DFT results

When Al6P3SbAs2 in Cm (lattice fixed to that of Ga6P3SbAs2) is calculated with PBEsol+D3(BJ), the calculated band gap is 1.03 eV.

We ran r2SCAN+rVV10 on C18H16Cl2 in P-1 and found that its energy above hull is 159 meV/atom, its cohesive energy is 5.00 eV/atom and its density is 1.45 g/cm³.

We ran DFT (PBEsol) on HfIrCu in Cmcm (-0.8% (010) biaxial strain) and found that its lowest optical phonon at the zone centre (negative if imaginary) is 85.41 cm⁻¹.

We ran r2SCAN+rVV10 on Ba4ZrSe6 in R-3c and found that its elastic constant (C11) is 69.7 GPa, its elastic constant (C12) is 27.9 GPa, its elastic constant (C13) is 25.5 GPa, its elastic constant (C33) is 94.1 GPa, its elastic constant (C44) is 28.9 GPa and its elastic constant (C14) is 0.7 GPa.